First-principles data

Calculations on CsCuNiF₆ (#74) with HSE06 yield a bandgap calculated with the HSE06 hybrid functional of 0.91 eV.